Simulation summary

At the r2SCAN+U level, Tl-1212 TlSr2YCu2O7 shows a convex hull distance ΔE_hull of 0.0 meV atom⁻¹, a calculated density of 6.79 g/cc and a formation energy with SOC of -2.161 eV per atom. At the r2SCAN+U level, Hg3UTe2Br6 [C2/m] shows a convex hull distance ΔE_hull of 32 meV atom⁻¹ and a calculated density of 6.10 g/cc. According to r2SCAN+rVV10, Rb3SrIn3I8 [R-3m] has a convex hull distance ΔE_hull of 50 meV atom⁻¹, a cohesive energy Ec of 2.84 eV per atom, a calculated density of 3.97 g/cc and a formation energy with SOC of -1.222 eV per atom. At the r2SCAN+U level, Ni2InSbO6 [R3] shows a convex hull distance ΔE_hull of 3 meV atom⁻¹, a calculated density of 6.73 g/cc and a formation energy with SOC of -1.579 eV per atom. At the r2SCAN+rVV10 level, Tl2CuI3 [Pnnm] shows a convex hull distance ΔE_hull of 0.0 meV atom⁻¹, a cohesive energy Ec of 2.76 eV per atom, a calculated density of 7.05 g/cc and a formation energy with SOC of -0.499 eV per atom. According to r²SCAN, La2MgHfO6 [R-3] has a convex hull distance ΔE_hull of 18 meV atom⁻¹, a cohesive energy Ec of 6.91 eV per atom, a calculated density of 7.33 g/cc and a formation energy with SOC of -3.616 eV per atom. According to r2SCAN+rVV10, Na2TlPmI6 [R3] (remark: 4f levels left out) has a convex hull distance ΔE_hull of 38 meV atom⁻¹, a calculated density of 4.70 g/cc and a formation energy with SOC of -1.327 eV per atom. At the r²SCAN level, Ge3O4 [P42/mbc] shows a convex hull distance ΔE_hull of 100 meV atom⁻¹, a cohesive energy Ec of 4.74 eV per atom and a calculated density of 5.13 g/cc.